Computed values

At the r2SCAN+rVV10 level, tetragonal Ag$_{2}$CuSiTe$_{4}$ [No. 82] shows a permittivity at 633 nm (ε1) of 7.0 and a permittivity at 633 nm (ε2) of 4.0.

According to r2SCAN, tetragonal CrPt$_{6}$Ga [No. 123] has a permittivity at 633 nm (ε1) of -2.2 and a permittivity at 633 nm (ε2) of 29.

According to r2SCAN, LaAl3Si2 [P6/mmm] has a permittivity at 633 nm (ε1) of -6.8 and a permittivity at 633 nm (ε2) of 28.

According to r2SCAN, Ca4As2N [I4/mmm] has a permittivity at 633 nm (ε1) of 2.9 and a permittivity at 633 nm (ε2) of 0.28.

According to r2SCAN, orthorhombic CeMnSi$_{2}$ [No. 63] has a permittivity at 633 nm (ε1) of 6.6 and a permittivity at 633 nm (ε2) of 19.

At the r2SCAN level, hexagonal ZrNiAs [No. 194] shows a permittivity at 633 nm (ε1) of 9.3 and a permittivity at 633 nm (ε2) of 23.

According to r2SCAN, tetragonal Y$_{2}$Ga$_{2}$Al [No. 127] has a permittivity at 633 nm (ε1) of 1.4 and a permittivity at 633 nm (ε2) of 18.

At the r2SCAN level, orthorhombic Zr$_{2}$TaZn [No. 47] shows a permittivity at 633 nm (ε1) of -4.9 and a permittivity at 633 nm (ε2) of 24.

According to r2SCAN, Au5Sb [P4/mmm] has a permittivity at 633 nm (ε1) of -15 and a permittivity at 633 nm (ε2) of 23.

At the r2SCAN level, orthorhombic ErCoC$_{2}$ [No. 38] shows a permittivity at 633 nm (ε1) of 5.4 and a permittivity at 633 nm (ε2) of 13.

According to r2SCAN, monoclinic Sr$_{3}$In$_{2}$Si$_{4}$ [No. 12] has a permittivity at 633 nm (ε1) of 13 and a permittivity at 633 nm (ε2) of 18.

According to r2SCAN, rhombohedral BaSr$_{2}$LaIn$_{4}$ [No. 166] has a permittivity at 633 nm (ε1) of -8.9 and a permittivity at 633 nm (ε2) of 21.